Calculated properties

According to OFR2, AuAgCu₂In (R3m, rhombohedral) has a cell volume (hexagonal axes, 15 atoms) of 241.4 Å³.